Simulation summary

BaMnSn2Se4 [Cmcm] by r²SCAN => mean spins with what they induce (Mn) 4.92 μB